HgBeSe2 in Pna21 / DFT (r2SCAN) / stiffness coefficient c44: 25.3 GPa / stiffness coefficient c55: 23.6 GPa / stiffness coefficient c66: 28.7 GPa
Li2MoO8P2 in Cc / hybrid DFT (HSE06) / calculated band gap: 1.9 eV